Task: estimate the r²SCAN with HSE06 band edges result for an O_i center in strontium calcium oxide Sr2CaO3 (No. 164) (at the chemical potential limit most favorable to the defect).
Answer: defect formation energy ΔHD,q (q = +1, EF = EV) 1.32 eV, defect formation energy ΔHD,q (q = 0, EF = EV) 1.87 eV, defect formation energy ΔHD,q (q = -1, EF = EV) 5.19 eV and defect formation energy ΔHD,q (q = -2, EF = EV) 7.96 eV

Q: What does DFT (r2SCAN) give for the erbium aluminum silicide Er2Al3Si2 (No. 12)?
A: The worst-axis ρ0λ is 22.1 ×10⁻¹⁶ Ω m².

Q: What does r²SCAN+rVV10 give for Se28Te28Sb24S20 glass (remark: a learned potential made the glass; this method failed its lab check; its conductivities tend to be low)?
A: The κAF at 100 K is 0.136 W/mK, the κAF at 150 K is 0.143 W/mK, the κAF at 200 K is 0.145 W/mK, the κAF at 250 K is 0.147 W/mK, the κAF at 400 K is 0.148 W/mK and the κAF at 500 K is 0.149 W/mK.

Task: estimate the r²SCAN+rVV10 result for the rubidium strontium lead bromide Rb2SrPbBr6 (No. 14).
Answer: enthalpy of formation -1.84 eV per atom

Q: What does DFT (r2SCAN) give for the (21-30) surface plane of lanthanum gallium germanide La6Ga2Ge (No. 189)?
A: The surface energy is 0.90 J m-2.

Q: What does r²SCAN+rVV10 give for vanadium(V) chloride (VCl5) (No. 2)?
A: The hole eff. mass (3° from [1−10]) is 2.9 mₑ, the hole eff. mass (4° from [110]) is 3.4 mₑ and the valence-band hole effective mass at an angle of 3° to the reciprocal axis c* is 14 mₑ.

Q: What does r²SCAN+rVV10 give for the sodium lanthanum scandium telluride Na3LaSc2Te6 (No. 12)?
A: The Bader volume averaged over Na sites is 10.1 Å³, the Bader volume averaged over La sites is 22.9 Å³, the Bader volume averaged over Sc sites is 12.1 Å³ and the Bader volume averaged over Te sites is 47.8 Å³.

Task: estimate the r²SCAN+U result for the barium scandium plutonium oxide Ba3Sc2PuO9 (No. 164).
Answer: E above hull 0.0 meV atom⁻¹ and calculated density 6.66 g/cm3

Task: estimate the r²SCAN+rVV10 result for SmOBr (P4/nmm) (at 600 K).
Answer: a-axis phonon thermal conductivity κph 4.4 W/mK, κ_lat (b axis) 4.4 W/mK and lattice thermal conductivity along the c axis 0.76 W/mK

Task: estimate the DFT (r2SCAN) result for SrAuAl intermetallic (No. 129).
Answer: optical reflectivity R at 450 nm 64 %, optical reflectivity R at 550 nm 59 %, optical reflectivity R at 633 nm 57 % and optical reflectivity R at 650 nm 58 %

Q: What does r²SCAN+rVV10 give for K3ErSc2Te6 (C2/m)?
A: The conduction-band effective mass along b is 0.53 mₑ, the effective mass of electrons along the crystallographic a axis is 0.54 mₑ and the me* (⊥ ab) is 1.1 mₑ.

Task: estimate the DFT (r2SCAN) result for PPd4Sb (No. 36).
Answer: optical reflectivity R at 450 nm 49 %, optical reflectivity R at 550 nm 55 %, optical reflectivity R at 633 nm 59 % and optical reflectivity R at 650 nm 58 %

Task: estimate the HSE06+SOC result for n-type conduction in tin(II) oxide (SnO) (No. 29).
Answer: S (900 K, doping 1e+18 cm⁻³) -684 uV/K, S (900 K, doping 1e+19 cm⁻³) -486 uV/K, S (900 K, doping 1e+20 cm⁻³) -294 uV/K and S (900 K, doping 1e+21 cm⁻³) -136 uV/K

Task: estimate the r²SCAN+DMFT at 600 K with a fixed double counting result for the scandium iron germanide ScFeGe (No. 189).
Answer: minimum of the magnetic-ion character at the VBM and at the CBM (DMFT, 0 if gapless or if the gap is set by a wide band) 0.00 % and site-averaged persistent magnetic moment μ_Fe in DMFT 1.27 Bohr magnetons

Task: estimate the DFT (r2SCAN) result for the scandium platinum tin silicide Sc2Pt4SnSi (No. 38).
Answer: Sc 3d PDOS per atom integrated over occupied states 1.8, normalized first moment of the occupied Sc 3d projected density of states about EF -2.75 eV, Pt 5d PDOS per atom integrated over occupied states 9.0, normalized first moment of the occupied Pt 5d projected density of states about EF -3.86 eV, Sn 5s PDOS per atom integrated over occupied states 1.4 and normalized first moment of the occupied Sn 5s projected density of states about EF -8.57 eV

Task: estimate the SevenNet-0 (machine-learned potential) result for the cadmium tin arsenide CdSn2As2 (No. 166) (+3% shear deformation between [11-20] and [1-100]).
Answer: wavenumber of the lowest-lying optical phonon at the Brillouin zone centre (negative if imaginary) 35.76 cm-1